DFT results

r2SCAN gives SrZn3Sn2 (C2/m) a cell volume V (Z = 4) of 567.4 Å³. HSE06 gives LiScPt (#11) a cell volume V of 102.2 Å³, a number of atoms in the cell of 6 and a volume per atom of 17.04 Å³. r2SCAN gives CdHg₃Bi₄As₄ (#156) a cell volume V (12 atoms) of 337.7 Å³. LDA gives Se (#152) a cell volume V (3 atoms) of 69.04 Å³. HSE03 gives Nb₃Ru₆AlAg₂ (#71) a cell volume V (24 atoms) of 358.5 Å³. PBEsol predicts that IrCuAl₂ (#67) has a cell volume V (Z = 4) of 212.8 Å³. PET-MAD-S 1.6+D3(BJ) (machine-learned potential) predicts that MoSeTe (P-6m2) has a cell volume V (Z = 2) of 137.4 Å³. PBE gives orthorhombic NiGe a cell volume V of 109.8 Å³ and a number of formula units Z of 4.